YPt$_2$Sn (P6$_3$/mmc, hexagonal) by r2SCAN → unscreened plasma energy ħω_pl 4.8 eV, v$_F$,rms 0.65 ×10⁶ m/s, density of states at the Fermi level for both spins 0.43 per eV per atom, electron-phonon coupling strength 0.32, electron–phonon transport coupling constant λ$_{tr}$ 0.34, λ$_{tr}$-weighted median phonon energy 11 meV
Y$_3$Rh$_2$PdSn$_3$ (P$\bar{6}$2m, hexagonal) by PBEsol + SOC → ω$_p$ (E ∥ a) 2.5 eV, c-axis plasma frequency 4.8 eV